Simulation summary

Na₂TlAsS₄ in Pmn2₁ by r2SCAN+rVV10 => EFG Vzz (Na) -1.24 ×10²¹ V/m², Na quadrupolar asymmetry parameter ηQ 0.34, magnitude of e²qQ/h at the Na site 3.11 MHz, highest pure quadrupole resonance frequency of sodium 1.59 MHz, EFG Vzz (Tl) 18.6 ×10²¹ V/m², Tl quadrupolar asymmetry parameter ηQ 0.85
Y₃Ir₂PdAl₃ in P6̄2m by r2SCAN => EFG Vzz (Y) -5.32 ×10²¹ V/m², Y quadrupolar asymmetry parameter ηQ 0.10
ilmenite NaSbO3 in R-3 by r2SCAN => EFG Vzz (Na) 0.087 ×10²¹ V/m², Na quadrupolar asymmetry parameter ηQ 0.00, magnitude of e²qQ/h at the Na site 0.220 MHz, highest pure quadrupole resonance frequency of sodium 0.110 MHz, EFG Vzz (Sb) 3.37 ×10²¹ V/m², Sb quadrupolar asymmetry parameter ηQ 0.00
K₂NiF₅ in P4/mmm by r2SCAN+U => EFG Vzz (K) 2.24 ×10²¹ V/m², K quadrupolar asymmetry parameter ηQ 0.20, magnitude of e²qQ/h at the K site 3.26 MHz, highest pure quadrupole resonance frequency of potassium 1.64 MHz, EFG Vzz (Ni) -10.7 ×10²¹ V/m², Ni quadrupolar asymmetry parameter ηQ 0.00
La₃Mg₂Pd₄ in C2/m by r2SCAN => EFG Vzz (Mg) -0.75 ×10²¹ V/m², Mg quadrupolar asymmetry parameter ηQ 0.55, magnitude of e²qQ/h at the Mg site 3.60 MHz, highest pure quadrupole resonance frequency of magnesium 1.03 MHz
Y3Rh9Si2Sb3 in P-62m by r2SCAN => EFG Vzz (Y) 1.61 ×10²¹ V/m², Y quadrupolar asymmetry parameter ηQ 0.24, EFG Vzz (Si) -2.29 ×10²¹ V/m², Si quadrupolar asymmetry parameter ηQ 0.00, EFG Vzz (Sb) -2.42 ×10²¹ V/m², Sb quadrupolar asymmetry parameter ηQ 0.29
ZrPd₂Au₆ in C2/m by r2SCAN => EFG Vzz (Zr) 2.38 ×10²¹ V/m², Zr quadrupolar asymmetry parameter ηQ 0.67, magnitude of e²qQ/h at the Zr site 10.1 MHz, highest pure quadrupole resonance frequency of zirconium 2.83 MHz, EFG Vzz (Pd) -4.35 ×10²¹ V/m², Pd quadrupolar asymmetry parameter ηQ 0.05
Cd(O₂)Cl₂ in C2/m by r2SCAN+rVV10 => EFG Vzz (Cd) 1.86 ×10²¹ V/m², Cd quadrupolar asymmetry parameter ηQ 0.00, EFG Vzz (Cl) -3.04 ×10²¹ V/m², Cl quadrupolar asymmetry parameter ηQ 0.03, magnitude of e²qQ/h at the Cl site 6.01 MHz, highest pure quadrupole resonance frequency of chlorine 3.00 MHz
Rh₄InSb₃ in Pm by r2SCAN => EFG Vzz (In) 6.18 ×10²¹ V/m², In quadrupolar asymmetry parameter ηQ 0.72, magnitude of e²qQ/h at the In site 115 MHz, highest pure quadrupole resonance frequency of indium 18.4 MHz
Ca₂Ni₄GaAs₃ in P4̄m2 by r2SCAN => EFG Vzz (Ca) -1.00 ×10²¹ V/m², Ca quadrupolar asymmetry parameter ηQ 0.67, magnitude of e²qQ/h at the Ca site 0.987 MHz, highest pure quadrupole resonance frequency of calcium 0.201 MHz, EFG Vzz (Ga) -7.81 ×10²¹ V/m², Ga quadrupolar asymmetry parameter ηQ 0.00
Ba₅SiAt₄ in I4/m by r2SCAN+rVV10 => EFG Vzz (Si) 1.92 ×10²¹ V/m², Si quadrupolar asymmetry parameter ηQ 0.00, EFG Vzz (At) 5.28 ×10²¹ V/m², At quadrupolar asymmetry parameter ηQ 0.11
Ca₂PdIn₆ in P3̄m1 by r2SCAN => EFG Vzz (Ca) 1.18 ×10²¹ V/m², Ca quadrupolar asymmetry parameter ηQ 0.00, magnitude of e²qQ/h at the Ca site 1.16 MHz, highest pure quadrupole resonance frequency of calcium 0.249 MHz, EFG Vzz (In) -4.61 ×10²¹ V/m², In quadrupolar asymmetry parameter ηQ 0.66
Sr₂RhIrGe₂ in Ibam by r2SCAN+rVV10 => EFG Vzz (Sr) -4.39 ×10²¹ V/m², Sr quadrupolar asymmetry parameter ηQ 0.01, magnitude of e²qQ/h at the Sr site 32.4 MHz, highest pure quadrupole resonance frequency of strontium 5.40 MHz, EFG Vzz (Rh) -1.44 ×10²¹ V/m²
C₂₄H₁₈CuN₂O₈ in P1̄ by r2SCAN+rVV10 => EFG Vzz (N) -5.82 ×10²¹ V/m², N quadrupolar asymmetry parameter ηQ 0.14, magnitude of e²qQ/h at the N site 2.88 MHz, highest pure quadrupole resonance frequency of nitrogen 2.25 MHz, EFG Vzz (Cu) -8.90 ×10²¹ V/m², Cu quadrupolar asymmetry parameter ηQ 0.29
NiPd₂Ge₄ in R3̄m by r2SCAN => EFG Vzz (Ni) -1.56 ×10²¹ V/m², Ni quadrupolar asymmetry parameter ηQ 0.00, magnitude of e²qQ/h at the Ni site 6.11 MHz, highest pure quadrupole resonance frequency of nickel 3.06 MHz, EFG Vzz (Pd) -4.11 ×10²¹ V/m², Pd quadrupolar asymmetry parameter ηQ 0.00
Ba2ScRuO6 in Fm-3m by r2SCAN => EFG Vzz (Ba) 0.198 ×10²¹ V/m², Ba quadrupolar asymmetry parameter ηQ 0.00, magnitude of e²qQ/h at the Ba site 1.13 MHz, highest pure quadrupole resonance frequency of barium 0.566 MHz, EFG Vzz (Sc) -0.178 ×10²¹ V/m², Sc quadrupolar asymmetry parameter ηQ 0.00
SrAu₄Al₈Si in I4/mmm by r2SCAN => EFG Vzz (Sr) 5.33 ×10²¹ V/m², Sr quadrupolar asymmetry parameter ηQ 0.00, magnitude of e²qQ/h at the Sr site 39.3 MHz, highest pure quadrupole resonance frequency of strontium 6.55 MHz, EFG Vzz (Si) -0.62 ×10²¹ V/m², Si quadrupolar asymmetry parameter ηQ 0.00
CaLaSn in I4/mmm by r2SCAN => EFG Vzz (Ca) -1.46 ×10²¹ V/m², Ca quadrupolar asymmetry parameter ηQ 0.45, magnitude of e²qQ/h at the Ca site 1.44 MHz, highest pure quadrupole resonance frequency of calcium 0.303 MHz, EFG Vzz (La) 3.76 ×10²¹ V/m², La quadrupolar asymmetry parameter ηQ 0.00
Ag₂Fe(BO₃)₂ in P1̄ by r2SCAN+U => EFG Vzz (Ag) -5.06 ×10²¹ V/m², Ag quadrupolar asymmetry parameter ηQ 0.95, EFG Vzz (Fe) 3.35 ×10²¹ V/m², Fe quadrupolar asymmetry parameter ηQ 0.95, EFG Vzz (B) 2.69 ×10²¹ V/m², B quadrupolar asymmetry parameter ηQ 0.16
Pd₂Zn₆Al in C2/m by r2SCAN => EFG Vzz (Pd) 6.52 ×10²¹ V/m², Pd quadrupolar asymmetry parameter ηQ 0.96, magnitude of e²qQ/h at the Pd site 104 MHz, highest pure quadrupole resonance frequency of palladium 27.7 MHz, EFG Vzz (Al) -2.87 ×10²¹ V/m², Al quadrupolar asymmetry parameter ηQ 0.10
ScSeS in C2/m by r2SCAN => EFG Vzz (Sc) 1.33 ×10²¹ V/m², Sc quadrupolar asymmetry parameter ηQ 0.04, magnitude of e²qQ/h at the Sc site 7.08 MHz, highest pure quadrupole resonance frequency of scandium 1.52 MHz, EFG Vzz (Se) 52.1 ×10²¹ V/m², Se quadrupolar asymmetry parameter ηQ 0.01
Fe₂Rh₅Ge in Pbam by r2SCAN => EFG Vzz (Fe) -2.63 ×10²¹ V/m², Fe quadrupolar asymmetry parameter ηQ 0.55, EFG Vzz (Ge) 5.24 ×10²¹ V/m², Ge quadrupolar asymmetry parameter ηQ 0.09, magnitude of e²qQ/h at the Ge site 24.8 MHz, highest pure quadrupole resonance frequency of germanium 4.13 MHz
Au₄SnSb₃ in Pm3̄m by r2SCAN => EFG Vzz (Sn) 0.00 ×10²¹ V/m²
Sr₂PtHfO₆ in P2₁/c by r2SCAN => EFG Vzz (Sr) -3.85 ×10²¹ V/m², Sr quadrupolar asymmetry parameter ηQ 0.68, magnitude of e²qQ/h at the Sr site 28.4 MHz, highest pure quadrupole resonance frequency of strontium 4.54 MHz, EFG Vzz (Hf) 1.28 ×10²¹ V/m², Hf quadrupolar asymmetry parameter ηQ 0.68
La₅AgAl₄ in P4/mmm by r2SCAN => EFG Vzz (Ag) -3.01 ×10²¹ V/m², Ag quadrupolar asymmetry parameter ηQ 0.00
SrZnSb₂ in Pnma by r2SCAN+rVV10 => EFG Vzz (Sr) 0.82 ×10²¹ V/m², Sr quadrupolar asymmetry parameter ηQ 0.71, magnitude of e²qQ/h at the Sr site 6.04 MHz, highest pure quadrupole resonance frequency of strontium 0.965 MHz, EFG Vzz (Zn) -1.31 ×10²¹ V/m², Zn quadrupolar asymmetry parameter ηQ 0.37
K₂Ag₂TeSe₄ in C2/m by r2SCAN+rVV10 => EFG Vzz (Te) 8.19 ×10²¹ V/m², Te quadrupolar asymmetry parameter ηQ 0.96
ordered Ge₀.₅Si₀.₅F₃ in Fmmm by r2SCAN+rVV10 => EFG Vzz (Ge) 4.23 ×10²¹ V/m², Ge quadrupolar asymmetry parameter ηQ 0.91, magnitude of e²qQ/h at the Ge site 20.1 MHz, highest pure quadrupole resonance frequency of germanium 3.11 MHz, EFG Vzz (Si) 1.40 ×10²¹ V/m², Si quadrupolar asymmetry parameter ηQ 0.62
Y₂Ta₂C₃ in C2/m by r2SCAN => EFG Vzz (Y) -6.63 ×10²¹ V/m², Y quadrupolar asymmetry parameter ηQ 0.59, EFG Vzz (Ta) -22.8 ×10²¹ V/m², Ta quadrupolar asymmetry parameter ηQ 0.69, magnitude of e²qQ/h at the Ta site 1745 MHz, highest pure quadrupole resonance frequency of tantalum 355 MHz
TaWC in P3m1 by r2SCAN => EFG Vzz (C) -0.13 ×10²¹ V/m², C quadrupolar asymmetry parameter ηQ 0.00
Cu₆AgAu₅ in Cmmm by r2SCAN => EFG Vzz (Ag) 3.87 ×10²¹ V/m², Ag quadrupolar asymmetry parameter ηQ 0.19
Ba2PdSn2 in C2/m by r2SCAN => EFG Vzz (Pd) -10.1 ×10²¹ V/m², Pd quadrupolar asymmetry parameter ηQ 0.94, magnitude of e²qQ/h at the Pd site 161 MHz, highest pure quadrupole resonance frequency of palladium 43.1 MHz